La3Ni6Zn5 (space group Immm) / DFT (r2SCAN) / net moment per formula unit 0.00 μB
EuLi2GeS4 (space group #121) / LAK / net moment per formula unit 7.00 μB
Ga4W (space group #229) / DFT (r2SCAN) / net moment per formula unit 0.00 μB
RuCoP (space group #129) / DFT (r2SCAN) / net moment per formula unit 1.85 μB
Co6Fe4Mn5Si5 (space group #82) / DFT (r2SCAN) / net moment per formula unit 21.0 μB
Ti2CaO4 (space group #62) / r2SCAN+U / net moment per formula unit 0.00 μB
AlGa3Ti5 (space group #193) / DFT (r2SCAN) / net moment per formula unit 0.00 μB
AgSeF5 (space group #42) / rev-vdW-DF2 / net moment per formula unit 0.00 μB